DFT results

rhombohedral BaMgAg₂Au₄ in R3̄m by DFT (r2SCAN) (remark: elastically unstable) => elastic stiffness constant C11 104 GPa, elastic stiffness constant C12 65.2 GPa, elastic stiffness constant C13 43.4 GPa, elastic stiffness constant C33 79.1 GPa, elastic stiffness constant C44 7.8 GPa, elastic stiffness constant C14 -15.5 GPa
tetragonal ordered SrAg₂Ga₁.₅Al₀.₅ in P4̄m2 by DFT (r2SCAN) => elastic stiffness constant C11 95.1 GPa, elastic stiffness constant C12 31.2 GPa, elastic stiffness constant C13 54.9 GPa, elastic stiffness constant C33 91.5 GPa, elastic stiffness constant C44 29.9 GPa, elastic stiffness constant C66 19.9 GPa
monoclinic CaCoGe₂O₆ in C2/c by r2SCAN+U => elastic stiffness constant C11 206 GPa, elastic stiffness constant C12 77.6 GPa, elastic stiffness constant C13 74.7 GPa, elastic stiffness constant C22 145 GPa, elastic stiffness constant C23 69.2 GPa, elastic stiffness constant C33 219 GPa
orthorhombic Ba₂Sc₂O₅ in Pnma by DFT (r2SCAN) => elastic stiffness constant C44 56.3 GPa, elastic stiffness constant C55 48.1 GPa, elastic stiffness constant C66 57.9 GPa
CaMoNiP2 in I-4m2 by DFT (r2SCAN) => elastic stiffness constant C11 195 GPa, elastic stiffness constant C12 78.9 GPa, elastic stiffness constant C13 53.0 GPa, elastic stiffness constant C33 69.7 GPa, elastic stiffness constant C44 18.6 GPa, elastic stiffness constant C66 88.5 GPa
La2Pt2Te in P4/mbm by r2SCAN+rVV10 => elastic stiffness constant C11 106 GPa, elastic stiffness constant C12 88.5 GPa, elastic stiffness constant C13 63.9 GPa, elastic stiffness constant C33 161 GPa, elastic stiffness constant C44 24.2 GPa, elastic stiffness constant C66 31.5 GPa
monoclinic Ag₈ZnAl₂ in C2/m by DFT (r2SCAN) => elastic stiffness constant C11 163 GPa, elastic stiffness constant C12 95.8 GPa, elastic stiffness constant C13 63.4 GPa, elastic stiffness constant C22 131 GPa, elastic stiffness constant C23 92.7 GPa, elastic stiffness constant C33 168 GPa
alpha-Li₄Zn(PO₄)₂ by DFT (r2SCAN) => elastic stiffness constant C46 -4.4 GPa
rhombohedral Ba₂Pt₆SnB in R3̄m by DFT (r2SCAN) => elastic stiffness constant C11 141 GPa, elastic stiffness constant C12 84.7 GPa, elastic stiffness constant C13 111 GPa, elastic stiffness constant C33 180 GPa, elastic stiffness constant C44 47.6 GPa, elastic stiffness constant C14 -9.4 GPa
tetragonal Sc₃Mg₁₂Zr in P4/mmm by DFT (r2SCAN) => elastic stiffness constant C11 91.6 GPa, elastic stiffness constant C12 8.3 GPa, elastic stiffness constant C13 45.4 GPa, elastic stiffness constant C33 54.4 GPa, elastic stiffness constant C44 60.1 GPa, elastic stiffness constant C66 26.4 GPa
C11H9N3O4 in P21/m by r2SCAN+rVV10 => elastic stiffness constant C44 1.3 GPa, elastic stiffness constant C55 39.9 GPa, elastic stiffness constant C66 0.9 GPa, elastic stiffness constant C15 -30.3 GPa, elastic stiffness constant C25 2.9 GPa, elastic stiffness constant C35 -40.2 GPa
triclinic Ca₂Mo₃O₈ in P1̄ by r2SCAN+U => elastic stiffness constant C44 34.7 GPa, elastic stiffness constant C55 46.9 GPa, elastic stiffness constant C66 48.6 GPa, elastic stiffness constant C14 -4.2 GPa, elastic stiffness constant C15 -1.6 GPa, elastic stiffness constant C16 -17.1 GPa
orthorhombic YSb₃O₉ in Cmcm by DFT (r2SCAN) => elastic stiffness constant C44 70.7 GPa, elastic stiffness constant C55 10.5 GPa, elastic stiffness constant C66 58.3 GPa
monoclinic Ca₂Rh₂Sn₃ in C2/m by DFT (r2SCAN) => elastic stiffness constant C11 109 GPa, elastic stiffness constant C12 49.4 GPa, elastic stiffness constant C13 45.3 GPa, elastic stiffness constant C22 155 GPa, elastic stiffness constant C23 73.6 GPa, elastic stiffness constant C33 142 GPa
CuHgSeCl in Pbam by DFT (r2SCAN) => elastic stiffness constant C44 10.9 GPa, elastic stiffness constant C55 8.3 GPa, elastic stiffness constant C66 14.2 GPa
CuMgInTe3 in Cm by r2SCAN+rVV10 and r2SCAN => elastic stiffness constant C11 78.3 GPa, elastic stiffness constant C12 27.3 GPa, elastic stiffness constant C13 34.0 GPa, elastic stiffness constant C22 75.9 GPa, elastic stiffness constant C23 36.3 GPa, elastic stiffness constant C33 69.2 GPa
Sr2P6O17 in P21 by DFT (r2SCAN) => elastic stiffness constant C46 -1.4 GPa
monoclinic YNi₃Zn₉ in C2/m by DFT (r2SCAN) => elastic stiffness constant C11 199 GPa, elastic stiffness constant C12 72.0 GPa, elastic stiffness constant C13 76.2 GPa, elastic stiffness constant C22 167 GPa, elastic stiffness constant C23 110 GPa, elastic stiffness constant C33 167 GPa
triclinic La₂Sb₂O₇ in P1 by DFT (r2SCAN) => elastic stiffness constant C44 52.5 GPa, elastic stiffness constant C55 53.8 GPa, elastic stiffness constant C66 57.5 GPa, elastic stiffness constant C14 -2.3 GPa, elastic stiffness constant C15 -7.6 GPa, elastic stiffness constant C16 -2.9 GPa
perovskite TmVO₃ by r2SCAN+U => elastic stiffness constant C44 72.8 GPa, elastic stiffness constant C55 82.6 GPa, elastic stiffness constant C66 116 GPa
cubic Be₃Mn₄Ge₃O₁₂Se in P4̄3n by r2SCAN+U => elastic stiffness constant C11 151 GPa, elastic stiffness constant C12 91.6 GPa, elastic stiffness constant C44 47.4 GPa
rhombohedral YInSe₂ in R3m by r2SCAN+rVV10 => elastic stiffness constant C11 70.0 GPa, elastic stiffness constant C12 25.0 GPa, elastic stiffness constant C13 25.7 GPa, elastic stiffness constant C33 80.1 GPa, elastic stiffness constant C44 17.4 GPa, elastic stiffness constant C14 -2.1 GPa
monoclinic Na₆H₅F in C2/m by DFT (r2SCAN) => elastic stiffness constant C11 59.7 GPa, elastic stiffness constant C12 12.5 GPa, elastic stiffness constant C13 11.5 GPa, elastic stiffness constant C22 60.0 GPa, elastic stiffness constant C23 11.5 GPa, elastic stiffness constant C33 61.2 GPa
CaSc3Rh4 in R-3m by DFT (r2SCAN) => elastic stiffness constant C11 197 GPa, elastic stiffness constant C12 91.3 GPa, elastic stiffness constant C13 93.8 GPa, elastic stiffness constant C33 178 GPa, elastic stiffness constant C44 58.7 GPa, elastic stiffness constant C14 7.0 GPa